DFT results

With r²SCAN, we obtain for HfNiPtCu (I-4m2, no. 119) a resistivity times mean free path along worst axis of 17.3 ×10⁻¹⁶ Ω m².

Calculations on ScZrNiRu (F-43m) with r²SCAN yield a reflectance (450 nm) of 42 %, a reflectance (550 nm) of 46 %, a reflectance (633 nm) of 47 % and a reflectance (650 nm) of 47 %.